{"compound": "SbTe", "space_group": "P-3m1", "method": "optB88-vdW", "unit cell volume [Å³]": 415.1, "number of atoms in the cell": 12}
{"compound": "AsSe", "space_group": "Fm3̄m", "method": "LDA", "conventional cell volume [Å³]": 163.7, "number of atoms in the cell": 8}
{"compound": "MgZn₄Se₂Te₃", "space_group": "R3m", "method": "MACE-MPA-0 (machine-learned potential)", "unit cell volume (hexagonal axes) [Å³]": 848.5, "number of atoms in the cell": 30}
{"compound": "Ga₂Al₂N₃Sb", "space_group": "Cmm2", "method": "PET-OMAD-S (machine-learned potential)", "unit cell volume [Å³]": 232.7, "number of formula units Z": 2}